Simulation summary

| Compound | Symmetry | Theory | Result |
|---|---|---|---|
| LiTaIrAl | F-43m | r2SCAN meta-GGA | volume of the conventional unit cell 230.1 Å³; number of formula units Z 4 |
| α-Zn2V2O7 | C2/c | r2SCAN+rVV10 | unit cell volume 564.4 Å³; number of formula units Z 4 |
| trigonal Zr3Nb6Ge2C7 | P-3m1, No. 164 | r2SCAN meta-GGA | unit cell volume (18 atoms) 237.1 Å³ |
| orthorhombic BP (boron monophosphide) | Fmm2, No. 42 | rVV10 | unit cell volume 135.1 Å³; number of atoms in the cell 8; volume per atom 16.88 Å³ |
| trigonal KBe2F5 | P-3, No. 147 | r2SCAN meta-GGA | volume of the conventional unit cell (Z = 2) 201.9 Å³ |
| NiTiTe2 | Pmna | r2SCAN+rVV10 | volume of the unit cell 363.2 Å³; number of formula units Z 4; volume per atom 22.70 Å³ |
| alpha-quartz germanium oxide | - | r2SCAN meta-GGA | volume of the conventional unit cell 122.3 Å³; number of formula units Z 3 |
| orthorhombic PaIr | Cmcm, No. 63 | r2SCAN meta-GGA | unit cell volume (8 atoms) 172.5 Å³; volume per atom 21.56 Å³ |
| monoclinic Ca2Lu3ScO8 | Cm, No. 8 | r2SCAN meta-GGA | cell volume V 362.6 Å³; number of atoms in the cell 28; volume per atom 12.95 Å³ |
| Zr4CuPdAs6 | I-42m | r2SCAN meta-GGA | unit-cell volume (24 atoms) 448.6 Å³ |
| InBNP | P-6m2 | DFT-LDA | conventional cell volume 66.02 Å³; number of formula units Z 1 |
| Cd2As3I | C2/c | DFT (PBEsol) | conventional cell volume 628.6 Å³; number of formula units Z 4; volume per atom 26.19 Å³ |